Calculated properties

r2SCAN run on Ag2Nb3S6 in Cmc21, no. 36 finished: volume of the unit cell = 859.8 Å³, number of atoms in the cell = 44, volume per atom = 19.54 Å³